Calculated properties

1. SrCa3O4 in Pm-3m: DFT (r2SCAN) volume of the conventional unit cell 117.7 Å³, number of formula units Z 1
2. cubic V$_3$Ru in Fm$\bar{3}$m: r²SCAN+SOC volume of the conventional unit cell 210.2 Å³, number of formula units Z 4, volume per atom 13.14 Å³
3. altaite (PbTe): optB88-vdW volume of the conventional unit cell 294.8 Å³, number of atoms in the cell 8, volume per atom 36.84 Å³
4. MgC2 in P42/mnm: PET-MAD-S 1.6 (machine-learned potential) volume of the conventional unit cell 77.37 Å³, number of atoms in the cell 6
5. tetragonal Hf$_4$MnRh$_3$ in P4/mmm: MACE-MPA-0 (machine-learned potential) volume of the conventional unit cell 136.2 Å³, number of formula units Z 1, volume per atom 17.02 Å³
6. trigonal Li$_2$Pt$_3$Be in P$\bar{3}$m1: DFT (r2SCAN) volume of the conventional unit cell 79.62 Å³, number of atoms in the cell 6
7. tetragonal LaOBr in P4/nmm: optB88-vdW volume of the conventional unit cell 128.9 Å³, number of atoms in the cell 6, volume per atom 21.49 Å³
8. D019 TiAl$_3$: PET-OMAD-S (machine-learned potential) volume of the conventional unit cell (8 atoms) 123.4 Å³
9. tetragonal ordered Sb$_{0.5}$As$_{2.5}$Ga$_2$ in I$\bar{4}$: DFT-PBEsol volume of the conventional unit cell 494.4 Å³, number of atoms in the cell 20, volume per atom 24.72 Å³
10. orthorhombic TaRu$_2$Co in Pmm2: r²SCAN+rVV10 volume of the conventional unit cell (Z = 2) 108.1 Å³
11. orthorhombic InI in Cmcm: DFT (r2SCAN) volume of the conventional unit cell (8 atoms) 303.0 Å³
12. tetragonal GdGa$_6$ in P4/nbm: DFT (r2SCAN) volume of the conventional unit cell 266.7 Å³, number of atoms in the cell 14
13. rhombohedral C$_3$H$_{12}$GaN in R3m: rev-vdW-DF2 volume of the conventional unit cell (hexagonal axes, Z = 3) 474.8 Å³, volume per atom 9.310 Å³
14. KLaZr2O6 in C2/m: r²SCAN-L volume of the conventional unit cell (Z = 2) 379.3 Å³
15. trigonal IrNi in P$\bar{3}$m1: DFT-PBEsol volume of the conventional unit cell (4 atoms) 50.12 Å³, volume per atom 12.53 Å³
16. hexagonal Sc$_5$MgZn$_3$ in P6$_3$/mcm: DFT (r2SCAN) volume of the conventional unit cell (18 atoms) 362.7 Å³, volume per atom 20.15 Å³
17. tetragonal V$_2$RhPd in P4/mmm: DFT-PBEsol volume of the conventional unit cell (Z = 1) 53.63 Å³
18. triclinic KFe$_3$O$_6$·2H$_2$O in P1: DFT (r2SCAN) volume of the conventional unit cell 157.9 Å³, number of atoms in the cell 16
19. orthorhombic GaAl$_2$P$_3$ in C222$_1$: GFN1-xTB (tight binding) volume of the conventional unit cell (Z = 4) 522.1 Å³, volume per atom 21.75 Å³
20. schiavinatoite (NbBO$_4$): DFT (r2SCAN) volume of the conventional unit cell 213.1 Å³, number of formula units Z 4
21. rhombohedral double perovskite Ba$_2$BiSbO$_6$: MACE-MPA-0 (machine-learned potential) volume of the conventional unit cell (hexagonal axes) 489.5 Å³, number of atoms in the cell 30
22. cubic Zr$_4$Ni$_4$Sn$_3$Sb in P$\bar{4}$3m: r²SCAN+rVV10 volume of the conventional unit cell 226.0 Å³, number of formula units Z 1
23. ScAuAl in Pnma: DFT (r2SCAN) volume of the conventional unit cell (12 atoms) 221.6 Å³
24. HfNbCN in P4/mmm: DFT-PBE volume of the conventional unit cell 46.20 Å³, number of atoms in the cell 4